| crystal | symmetry | case | theory | result | measured |
|---|---|---|---|---|---|
| AlIrTi₄ | #12 | - | r²SCAN | unscreened plasma frequency 3.18 eV; rms band velocity at the Fermi level 3.08 ×10⁵ m/s; bulk resistivity × electron mean free path 15.8 ×10⁻¹⁶ Ω m²; smallest intraband plasma frequency 2.22 eV; ωp,max 4.17 eV; ρλ product along the best axis 9.80 ×10⁻¹⁶ Ω m² | - |
| titanium disulfide | #12 | - | r²SCAN | D_calc 3.193 g/cm^3; mean NN distance 2.380 Å; lattice parameter a 18.01 Å; b 3.428 Å; cell parameter along the c axis 5.660 Å; conventional unit-cell parameter β 90.80 degrees | TiS2 (P-3m1): density 3.22 g/cm³ (293 K) |
| Cr₃Ni₂Rh₃ | #71 | - | r²SCAN | elastic constant C44 146 GPa; elastic constant C55 152 GPa; elastic constant C66 142 GPa | - |
| Ba₃Mo₂O₉ | #167 | at 300 K | r²SCAN | 50% thermal conductivity accumulation frequency 41 cm^-1; 90% thermal conductivity accumulation frequency 193 cm^-1 | - |
| BeRb₂Te₂ | #72 | - | r2SCAN+rVV10 | VB1–VB2 splitting 0.07 eV | - |
| IrNi₈ | #139 | (3 0 1)-oriented surface, outermost layer IrNi8, subsurface IrNi8 | r²SCAN | surface energy γ 2.12 J m-2 | - |
| Ag₂SSnTe₂ | #36 | - | r2SCAN+rVV10 | degree of flatness of the equilibrium particle shape 1.5; area fraction of the dominant facet family in the Wulff shape 39 %; Wulff-averaged surface energy 0.322 J m-2 | - |
| Ce2N2Te | I4/mmm | - | r2SCAN shifted to the HSE06 gap | refractive index in the long-wavelength limit 3.46; clamped-ion dielectric permittivity ε(∞) 11.9; 589 nm refractive index 4.01; long-wavelength birefringence 0.283; birefringence at 589 nm 0.145; E_onset (direct absorption, α = 1/μm) 1.53 eV | - |